Calculated properties

r2SCAN meta-GGA run on Sr2Pb2Cu3CmO8 in P2/m, #10 finished: energy above hull (E_hull) = 12 meV/atom, cohesive energy of the solid = 4.83 eV per atom, ρ = 8.22 g/cm³, total magnetization = 0.00 μB per formula unit, E_form (SOC) = -1.835 eV per atom
r2SCAN+rVV10 run on ReCs2O2Cl4 in I4/mmm, #139 finished: energy above hull (E_hull) = 91 meV/atom, cohesive energy of the solid = 4.04 eV per atom, ρ = 4.27 g/cm³, E_form (SOC) = -1.751 eV per atom
r2SCAN+rVV10 run on TlAc2PaS6 in R3 finished: energy above hull (E_hull) = 79 meV/atom, cohesive energy of the solid = 5.45 eV per atom, ρ = 5.89 g/cm³, E_form (SOC) = -1.905 eV per atom
r2SCAN meta-GGA run on Mo4Nd2LiRbO16 in C2/c, #15 (remark: 4f levels left out) finished: energy above hull (E_hull) = 0.0 meV/atom, ρ = 5.00 g/cm³
r2SCAN+rVV10 run on AlY3S in Pnma, #62 finished: energy above hull (E_hull) = 20 meV/atom, cohesive energy of the solid = 5.09 eV per atom, ρ = 4.29 g/cm³
r2SCAN+rVV10 run on Mo2WSe2S4 in P3m1, #156 finished: energy above hull (E_hull) = 41 meV/atom, cohesive energy of the solid = 5.08 eV per atom, ρ = 6.27 g/cm³, E_form (SOC) = -0.837 eV per atom
r2SCAN+rVV10 run on BiCs3F in P2_1/c, #14 finished: energy above hull (E_hull) = 61 meV/atom, cohesive energy of the solid = 2.60 eV per atom, ρ = 5.01 g/cm³, E_form (SOC) = -1.443 eV per atom
r2SCAN meta-GGA run on ThCdNa2S4 in P2/m, #10 finished: energy above hull (E_hull) = 41 meV/atom, cohesive energy of the solid = 4.22 eV per atom, ρ = 4.64 g/cm³, E_form (SOC) = -1.600 eV per atom
r2SCAN+rVV10 run on Cs2KSmCl6 in Fm-3m (remark: 4f levels left out) finished: energy above hull (E_hull) = 24 meV/atom, ρ = 3.17 g/cm³
r2SCAN+U+rVV10 run on MnHgNaCl6 in C2/c, #15 finished: energy above hull (E_hull) = 25 meV/atom, ρ = 3.73 g/cm³, E_form (SOC) = -1.250 eV per atom
r2SCAN+rVV10 run on FeCaBaSe3 in Cmcm, #63 finished: energy above hull (E_hull) = 54 meV/atom, cohesive energy of the solid = 4.58 eV per atom, ρ = 4.83 g/cm³
r2SCAN meta-GGA run on Y2C3N6 in R-3c, #167 finished: energy above hull (E_hull) = 7 meV/atom, cohesive energy of the solid = 6.37 eV per atom, ρ = 2.77 g/cm³